{"compound": "tetragonal CaAlSb", "space_group": "#139", "method": "GGA-PBEsol", "unit cell volume [Å³]": 295.2, "number of atoms in the cell": 12}
{"compound": "LaFeO3", "space_group": "Pm-3m", "method": "r²SCAN", "remark": "doubtful", "volume of the conventional unit cell [Å³]": 58.95, "number of atoms in the cell": 5}
{"compound": "hexagonal TaNbN2", "space_group": "#174", "method": "DFT-LDA", "unit cell volume (12 atoms) [Å³]": 132.9}
{"compound": "monoclinic Cs3CuZrS4", "space_group": "#4", "method": "r²SCAN", "unit cell volume [Å³]": 612.2, "number of atoms in the cell": 18}
{"compound": "hexagonal Zr2MnNi3", "space_group": "#194", "method": "r²SCAN", "volume of the unit cell [Å³]": 173.0, "number of formula units Z": 2}
{"compound": "BaTaO3", "space_group": "Pm-3m", "method": "GGA-PBE", "unit-cell volume (5 atoms) [Å³]": 69.70, "volume per atom [Å³]": 13.94}
{"compound": "SnGeSe4", "space_group": "P2/m", "method": "rev-vdW-DF2", "volume of the conventional unit cell [Å³]": 146.7, "number of formula units Z": 1}
{"compound": "tetragonal Ca2TiO4", "space_group": "#91", "method": "HSE", "unit cell volume [Å³]": 379.4, "number of formula units Z": 4, "volume per atom [Å³]": 13.55}
{"compound": "K2AuP", "space_group": "Cmcm", "method": "r²SCAN", "unit cell volume (Z = 4) [Å³]": 448.2, "volume per atom [Å³]": 28.01}
{"compound": "monoclinic Mo3Al3SiGe2", "space_group": "#5", "method": "r²SCAN", "volume of the conventional unit cell [Å³]": 264.0, "number of formula units Z": 2, "volume per atom [Å³]": 14.67}
{"compound": "Ba2Ir4CuSb3", "space_group": "P-4m2", "method": "PET-OMat-S (machine-learned potential)", "unit cell volume (10 atoms) [Å³]": 223.9, "volume per atom [Å³]": 22.39}
{"compound": "orthorhombic La2Co3Ga", "space_group": "#69", "method": "r²SCAN", "conventional cell volume [Å³]": 993.1, "number of formula units Z": 8}
{"compound": "cubic Pd3PtAl8", "space_group": "#221", "method": "EAM (force field)", "conventional cell volume (Z = 1) [Å³]": 218.3, "volume per atom [Å³]": 18.20}
{"compound": "AgCl", "space_group": "P63mc", "method": "GFN1-xTB (tight binding)", "unit cell volume (4 atoms) [Å³]": 110.7}
{"compound": "cubic KPaIr2", "space_group": "#225", "method": "r²SCAN", "cell volume (16 atoms) [Å³]": 324.6}
{"compound": "monoclinic C13H19NO6", "space_group": "#4", "method": "r2SCAN+rVV10", "volume of the unit cell [Å³]": 688.0, "number of formula units Z": 2, "volume per atom [Å³]": 8.820}